Q: What does r2SCAN+U give for Ce<sub>2</sub>Br<sub>5</sub> (space group P2<sub>1</sub>/m)?
A: The dE_g/dP is 75.1 meV/GPa, the calculated slope of E<sub>g</sub> versus the natural logarithm of volume is -1.48 eV, the calculated hydrostatic deformation potential of the lowest direct gap (dE/d ln V) is -1.50 eV, the d ln M/d ln V is 0.01 and the hydrostatic bulk modulus is 19.7 GPa.

Q: What does DFT-r2SCAN give for HoNiSb (space group F-43m) (remark: 4f levels left out)?
A: The dE_g/dP is 5.6 meV/GPa, the calculated slope of E<sub>g</sub> versus the natural logarithm of volume is -0.57 eV, the calculated hydrostatic deformation potential of the lowest direct gap (dE/d ln V) is -1.74 eV and the hydrostatic bulk modulus is 102 GPa.

Q: What does r2SCAN+rVV10 give for Cu<sub>3</sub>Te<sub>2</sub>O<sub>6</sub>F<sub>2</sub> (space group C2/m)?
A: The dE_g/dP is -27.3 meV/GPa, the calculated slope of E<sub>g</sub> versus the natural logarithm of volume is 1.04 eV, the calculated hydrostatic deformation potential of the lowest direct gap (dE/d ln V) is 0.68 eV, the d ln M/d ln V is 0.12 and the hydrostatic bulk modulus is 38.0 GPa.

Q: What does r2SCAN+rVV10 give for anti-Ruddlesden-Popper Ca<sub>4</sub>Sb<sub>2</sub>O (space group I4/mmm)?
A: The dE_g/dP is -33.2 meV/GPa, the calculated slope of E<sub>g</sub> versus the natural logarithm of volume is 1.83 eV, the calculated hydrostatic deformation potential of the lowest direct gap (dE/d ln V) is 1.40 eV and the hydrostatic bulk modulus is 55.2 GPa.

Q: What does DFT-r2SCAN give for AlFeY<sub>3</sub>S<sub>7</sub> (space group P6<sub>3</sub>)?
A: The dE_g/dP is -17.6 meV/GPa, the calculated slope of E<sub>g</sub> versus the natural logarithm of volume is 1.16 eV, the calculated hydrostatic deformation potential of the lowest direct gap (dE/d ln V) is 0.37 eV, the d ln M/d ln V is 0.16 and the hydrostatic bulk modulus is 66.0 GPa.

Q: What does DFT-r2SCAN give for Ta<sub>2</sub>BaRb<sub>2</sub>O<sub>7</sub> (space group I4/mmm)?
A: The dE_g/dP is 10.4 meV/GPa, the calculated slope of E<sub>g</sub> versus the natural logarithm of volume is -0.90 eV, the calculated hydrostatic deformation potential of the lowest direct gap (dE/d ln V) is -0.59 eV and the hydrostatic bulk modulus is 87.2 GPa.

Task: estimate the DFT-r2SCAN result for Fe<sub>2</sub>ScSi<sub>2</sub> (space group Pbcm).
Answer: dE_g/dP 4.0 meV/GPa, calculated slope of E<sub>g</sub> versus the natural logarithm of volume -0.58 eV, calculated hydrostatic deformation potential of the lowest direct gap (dE/d ln V) -0.03 eV, d ln M/d ln V 2.80 and hydrostatic bulk modulus 146 GPa

Task: estimate the DFT-r2SCAN result for Ca2AlF8 (space group C2/m).
Answer: dE_g/dP -40.2 meV/GPa, calculated slope of E<sub>g</sub> versus the natural logarithm of volume 2.75 eV, calculated hydrostatic deformation potential of the lowest direct gap (dE/d ln V) 2.75 eV, d ln M/d ln V 0.02 and hydrostatic bulk modulus 68.3 GPa

Q: What does DFT-r2SCAN give for LiMoO<sub>6</sub>P (space group P2<sub>1</sub>/c)?
A: The dE_g/dP is 40.3 meV/GPa, the calculated slope of E<sub>g</sub> versus the natural logarithm of volume is -2.12 eV, the calculated hydrostatic deformation potential of the lowest direct gap (dE/d ln V) is -2.56 eV and the hydrostatic bulk modulus is 52.6 GPa.

Task: estimate the r2SCAN+rVV10 result for Y<sub>2</sub>BaS<sub>4</sub> (space group Pnma).
Answer: dE_g/dP -38.4 meV/GPa, calculated slope of E<sub>g</sub> versus the natural logarithm of volume 2.50 eV, calculated hydrostatic deformation potential of the lowest direct gap (dE/d ln V) 2.50 eV and hydrostatic bulk modulus 65.1 GPa

Q: What does DFT-r2SCAN give for Ca3B2N4 (space group Pnnm)?
A: The dE_g/dP is 28.3 meV/GPa, the calculated slope of E<sub>g</sub> versus the natural logarithm of volume is -2.64 eV and the hydrostatic bulk modulus is 93.1 GPa.

Q: What does r2SCAN+rVV10 give for C<sub>14</sub>H<sub>12</sub>CoN<sub>4</sub> (space group C2/c)?
A: The dE_g/dP is 1.3 meV/GPa, the calculated slope of E<sub>g</sub> versus the natural logarithm of volume is -0.01 eV, the calculated hydrostatic deformation potential of the lowest direct gap (dE/d ln V) is -0.04 eV, the d ln M/d ln V is -0.03 and the hydrostatic bulk modulus is 5.0 GPa.

Q: What does DFT-r2SCAN give for CsNa<sub>2</sub>Be<sub>6</sub>B<sub>5</sub>O<sub>15</sub> (space group C2)?
A: The dE_g/dP is 20.9 meV/GPa, the calculated slope of E<sub>g</sub> versus the natural logarithm of volume is -2.26 eV, the calculated hydrostatic deformation potential of the lowest direct gap (dE/d ln V) is -2.26 eV and the hydrostatic bulk modulus is 108 GPa.

Task: estimate the DFT-r2SCAN result for lithium trisilicate (Li<sub>2</sub>Si<sub>3</sub>O<sub>7</sub>) (space group Pbcm).
Answer: dE_g/dP 45.9 meV/GPa, calculated slope of E<sub>g</sub> versus the natural logarithm of volume -3.40 eV, calculated hydrostatic deformation potential of the lowest direct gap (dE/d ln V) -2.91 eV and hydrostatic bulk modulus 74.1 GPa

Q: What does r2SCAN+U give for Tutton salt Rb<sub>2</sub>Ni(SeO<sub>4</sub>)<sub>2</sub>·6H<sub>2</sub>O?
A: The dE_g/dP is -55.1 meV/GPa, the calculated slope of E<sub>g</sub> versus the natural logarithm of volume is 1.47 eV, the calculated hydrostatic deformation potential of the lowest direct gap (dE/d ln V) is 1.17 eV, the d ln M/d ln V is -0.02 and the hydrostatic bulk modulus is 26.8 GPa.

Q: What does DFT-r2SCAN give for Bi<sub>3</sub>Rh<sub>3</sub>Nb<sub>2</sub>Mg (space group Cc)?
A: The dE_g/dP is 4.7 meV/GPa, the calculated slope of E<sub>g</sub> versus the natural logarithm of volume is -0.62 eV, the calculated hydrostatic deformation potential of the lowest direct gap (dE/d ln V) is -0.70 eV and the hydrostatic bulk modulus is 131 GPa.